First-principles data

Q: What does PBEsol+DMFT give for Al3Rh2Nb (P4/mmm)?
A: The electronic heat capacity coefficient γ is 6.438 mJ/(mol K²).

Q: What does PBEsol+DMFT give for the (10-10) surface plane of FeNb6As2 (P-62m) (6.1-Å-thick slab)?
A: The electronic heat capacity coefficient γ is 25.317 mJ/(mol K²).

Task: estimate the PBEsol+DMFT result for La2Pd2PBiO2 (P4mm) (at 10 GPa).
Answer: electronic heat capacity coefficient γ 7.040 mJ/(mol K²)

Q: What does PBEsol+DMFT give for hexagonal Cr2N?
A: The electronic heat capacity coefficient γ is 12.042 mJ/(mol K²).

Task: estimate the PBEsol+DMFT result for PbNb3 (Cmcm).
Answer: electronic heat capacity coefficient γ 7.524 mJ/(mol K²)

Q: What does PBEsol+DMFT give for PdFeSe4 (R-3)?
A: The electronic heat capacity coefficient γ is 16.458 mJ/(mol K²).

Q: What does PBEsol+DMFT give for Pt2Nb (Immm) (shear strain of +4.5% between the [100] and [001] directions)?
A: The electronic heat capacity coefficient γ is 4.074 mJ/(mol K²).

Task: estimate the PBEsol+DMFT result for Mo2TaN3 (R32).
Answer: electronic heat capacity coefficient γ 8.682 mJ/(mol K²)